{"compound": "trigonal Hf2Ta3N4", "space_group": "P-3m1, no. 164", "method": "TPSS", "unit cell volume (9 atoms) [Å³]": 108.2}